DFT results

cesium thulium zinc selenide (CsTmZnSe₃) (Cmcm), Tm antisite on the Zn site / r²SCAN+rVV10 with HSE06 band edges (remark: further charges may be stable) / number of unpaired electrons outside 4f shells in charge state +1 0.00 / number of unpaired electrons outside 4f shells in charge state 0 1
HfZrO4 (P-1), Gd on Zr's site / r²SCAN with HSE06 band edges / number of unpaired electrons outside 4f shells in charge state +1 0.00 / number of unpaired electrons outside 4f shells in charge state 0 1 / number of unpaired electrons outside 4f shells in charge state -1 0.00
strontium beryllium oxide (SrBe₃O₄) (P6̄2c), substitutional Pr impurity at the Sr site / r²SCAN with HSE06 band edges (remark: further charges may be stable) / number of unpaired electrons outside 4f shells in charge state +1 0.00 / number of unpaired electrons outside 4f shells in charge state 0 1
potassium aluminum arsenide (K₃Al₂As₃) (P2₁/m), substitutional Pr impurity at the K site, Wyckoff 2e, x = 0.03, y = 0.25, z = 0.15 / r²SCAN+rVV10 with HSE06 band edges (remark: further charges may be stable) / number of unpaired electrons outside 4f shells in charge state +2 0.00 / number of unpaired electrons outside 4f shells in charge state +1 1
rubidium copper vanadium sulfide (RbCu₂VS₄) (Ama2), substitutional Dy impurity at the Cu site, site multiplicity 4, Wyckoff letter b, coordinates 0.25, 0.4, 0.25 / r²SCAN with HSE06 band edges (remark: further charges may be stable) / number of unpaired electrons outside 4f shells in charge state +2 0.00 / number of unpaired electrons outside 4f shells in charge state +1 1
LiSi₂N₃ (Cmc2₁), substitutional Pr impurity at the Li site / r²SCAN with HSE06 band edges / number of unpaired electrons outside 4f shells in charge state +2 0.00 / number of unpaired electrons outside 4f shells in charge state +1 1 / number of unpaired electrons outside 4f shells in charge state 0 0.00 / number of unpaired electrons outside 4f shells in charge state -1 1 / number of unpaired electrons outside 4f shells in charge state -2 0.00